Computed values

r2SCAN+rVV10 gives C<sub>13</sub>H<sub>8</sub>N<sub>3</sub>O<sub>7</sub>Re (P-1) a mean Bader atomic volume of rhenium of 13.8 Å3, a mean Bader atomic volume of carbon of 9.2 Å3, a mean Bader atomic volume of oxygen of 17.8 Å3, a mean Bader atomic volume of nitrogen of 12.6 Å3 and a mean Bader atomic volume of hydrogen of 4.9 Å3.
r2SCAN with HSE06 band edges predicts that a Be atom occupying a B lattice site in B<sub>5</sub>IMg<sub>8</sub>N<sub>10</sub> (Imma) (lattice site 8h, frac. coords 0 0.11 0.1, in the growth limit where the defect forms most readily) (remark: further charges may be stable) has an E<sub>form</sub> (E<sub>F</sub> at midgap) of 2.14 eV.
r²SCAN gives La4FeZn3 (P4/mmm) a mean atoms-in-molecules (AIM) charge on La of 1.09 e, a mean atoms-in-molecules (AIM) charge on Fe of -1.11 e and a mean atoms-in-molecules (AIM) charge on Zn of -1.08 e.
r²SCAN predicts that Co<sub>2</sub>Zn<sub>3</sub> (P4<sub>1</sub>32) has a bulk modulus K of 142 GPa.